- EuSnP (europium tin phosphide) (P4/nmm): r2SCAN+rVV10 volume-normalised absorption cross-section of a small spherical particle in water over 400–700 nm 23 μm²/μm³, volume-normalised absorption cross-section of a small spherical particle in water over 700–1350 nm 7.7 μm²/μm³
- CsLi2NbS4 (I-42m): r2SCAN+rVV10 E_above_hull 80 meV atom⁻¹, cohesion energy 4.23 eV/atom, density 2.96 g/cm^3
- intermetallic La3Y2Sn3 (P63/mcm): r²SCAN site-resolved magnetic moment (La) 0.21 μB, site-resolved magnetic moment (Y) 0.25 μB, site-resolved magnetic moment (Sn) -0.06 μB
- LaZn2Ga2 (I4/mmm): r²SCAN modulus of the zinc nuclear quadrupole coupling e²Qq/h 1.86 MHz, highest-frequency Zn NQR line 0.559 MHz, principal component of the electric field gradient at the gallium site -7.35 ×10²¹ V/m², quadrupole asymmetry parameter for gallium 0.00, modulus of the gallium nuclear quadrupole coupling e²Qq/h 30.4 MHz, highest-frequency Ga NQR line 15.2 MHz
- Li2CaBr4 (lithium calcium bromide) (C2/m): r2SCAN+rVV10 (remark: without LO-TO splitting) highest phonon wavenumber at q = 0 (without LO–TO splitting) 363 cm^-1
- intermetallic Y4CuAg3Sn2 (Cm): r²SCAN average distance from Cu to its 9 nearest neighbors 2.942 angstrom, average distance from Ag to its 9 nearest neighbors 2.972 angstrom
- Cu2Cr3TiSe8 (copper chromium titanium selenide) (R-3m): r²SCAN bulk modulus 80 GPa
- Sc(0001) on B-ended TiB2(0001) (aluminium diboride structure): r2SCAN+rVV10 work of separation 6.01 J/m², work of adhesion (lesser of the work of separation and twice the metal surface energy) 3.00 J/m², equilibrium wetting angle θeq 0 degrees, equilibrium interfacial distance d0 1.73 angstrom
- Ca5ZnO6 (C2/m), interstitial H: r2SCAN with HSE06 band edges (+/-) transition level above the valence band 3.73 eV, (+/-) transition level below the conduction band 1.41 eV
- Tl2BiFeO6 (thallium bismuth iron oxide) (C2/c): r2SCAN+U shifted to the HSE06 gap calculated absorption threshold measured from the band-gap energy 0.03 eV, direct absorption onset at α = 10 μm⁻¹ 2.46 eV, linear absorption coefficient (direct transitions, 589 nm) 0.00 per μm, ideal solar cell efficiency for a 0.5 μm thick absorber with direct absorption only 14.4 %
- Hf5TiN6 (hafnium titanium nitride) (R32), neutral B in an interstitial position (B_i), relative to the pure elements, supercell of 48 atoms: rev-vdW-DF2 (remark: doubtful: it includes the strain energy of another functional's geometry) defect formation enthalpy ΔHf 4.30 eV
- Ba2CaIn2P4 (barium calcium indium phosphide) (C2/m), temp. 600 K: r2SCAN+rVV10 median phonon mean free path for heat conduction 13 nm, κ-weighted median phonon speed 2.1 km/s, thermal-conductivity-weighted median phonon lifetime 5.7 ps
- intermetallic CdY2Ag (P4/mmm): WC electronic DOS in a window of about ±0.2 eV centered on the Fermi energy 1.008 states/eV per atom, average electron speed at the Fermi level 2.751 10⁵ m/s
- glassy Zn22.2Hf11.1Mg11.1O55.6: r2SCAN+rVV10 (remark: a learned potential made the glass; this method failed its lab check; its conductivities tend to be low) harmonic Allen-Feldman heat conductivity at 300 K 0.795 W/mK, α(300 K) 0.300 mm²/s
- K3Ag2Br7 (potassium silver bromide) (I4/mmm): r2SCAN+rVV10 imaginary part of the interband dielectric function at 3 eV 0.16, imaginary part of the interband dielectric function at 5 eV 0.75
- CaGeF6 (R-3): r²SCAN formation enthalpy -3.30 eV/atom
- CaMg2Ga4 (C2/c): r²SCAN principal component of the electric field gradient at the calcium site -0.60 ×10²¹ V/m², quadrupole asymmetry parameter for calcium 0.81, modulus of the calcium nuclear quadrupole coupling e²Qq/h 0.593 MHz, highest-frequency Ca NQR line 0.118 MHz, principal component of the electric field gradient at the magnesium site 1.39 ×10²¹ V/m², quadrupole asymmetry parameter for magnesium 0.16
- GdCu3(OH)6Cl3 (P-3m1): r2SCAN+U modulus of the copper nuclear quadrupole coupling e²Qq/h 79.4 MHz, highest-frequency Cu NQR line 39.7 MHz, principal component of the electric field gradient at the oxygen site 9.19 ×10²¹ V/m², quadrupole asymmetry parameter for oxygen 0.85, modulus of the oxygen nuclear quadrupole coupling e²Qq/h 5.69 MHz, highest-frequency O NQR line 1.54 MHz
- AlVO4 (aluminium vanadate) (Cmcm): HSE06 calculated minimum vertical gap between the valence and conduction bands 4.75 eV
- NaGa(NH2)4 (sodium tetraamidogallate) (P21/c): HSE06 ion-clamped dielectric constant 2.46, index of refraction (n) 1.57, optical anisotropy Δn 0.028, sub-gap reflectivity R 0.049, electronic part of the polarisability (αel) 10.5 Å³ per formula unit
- hexagonal PuH3 (P63/mmc): r²SCAN Pu 6d orbital occupancy per atom 2.1, occupied Pu 6d band center relative to the valence band maximum -3.93 eV, Pu 5f orbital occupancy per atom 5.3, occupied Pu 5f band center relative to the valence band maximum -0.97 eV, H 1s orbital occupancy per atom 1.0, occupied H 1s band center relative to the valence band maximum -3.87 eV
- GaAl2P3 (gallium aluminum phosphide) (P3m1), biaxially strained by -2.4% in the (0001) plane: HSE06+BSE 589 nm refractive index with excitonic contributions included 3.220
- Fe4Rh5Pt (P4/mmm): r²SCAN ⟨V_Bader⟩(Fe) 10.1 Å³, ⟨V_Bader⟩(Rh) 15.9 Å³, ⟨V_Bader⟩(Pt) 17.6 Å³
- Sc2InN3 (scandium indium nitride) (P-3m1), at 4 GPa: r²SCAN a 3.220 angstrom, unit-cell edge length c 7.787 angstrom, density 5.861 g/cm^3, average nearest-neighbor distance ⟨dNN⟩ 2.252 angstrom, minimum first-shell distance around N 2.236 angstrom, longest center-to-vertex distance in the N coordination polyhedron 2.304 angstrom
- Ba2(CN2)Cl2 (C2/m): r2SCAN+rVV10 E_above_hull 0.0 meV atom⁻¹, cohesion energy 5.36 eV/atom, density 3.74 g/cm^3
- NiMnO3 (nickel manganese oxide) (R3c): r²SCAN bulk modulus 222 GPa
- Cu3TaSe3S (R3m): r²SCAN (remark: signs depend on the cell's orientation) d33 (SHG) -9.19 pm/V, d22 (SHG) 8.93 pm/V, d31 (SHG) 3.19 pm/V
- Au8ZnGe2 (gold zinc germanide) (C2/m): r²SCAN Re εr at 633 nm wavelength -18, ε2 at 633 nm 18
- cubic LaAlO3(110) (distorted by relaxation)/cubic Ir(110) interface: r2SCAN+rVV10 (remark: this method missed its lab check) static dielectric constant ε⊥ of the film perpendicular to its plane 29.7
- La6P3Se2S (C2/m): r2SCAN+rVV10 imaginary part of the interband dielectric function at 3 eV 5.0, imaginary part of the interband dielectric function at 5 eV 7.6
- intermetallic Sr2Mg3Al (R-3m): r²SCAN Mg–Mg nearest-neighbor distance 3.12 angstrom, shortest Mg–Al bond length 3.15 angstrom, shortest Sr–Al bond length 3.66 angstrom
- LiIrB (lithium iridium boride) (Fddd), (001) surface, outermost layer a half-occupied layer of Li, subsurface Ir: r²SCAN average surface stress (fxx + fyy)/2 (positive in tension) 1.1 N/m